First-principles data

crystal  space group  theory  ΔH_f [eV atom⁻¹]
trigonal RbSn3Sb3  P3m1  HSE06  -0.14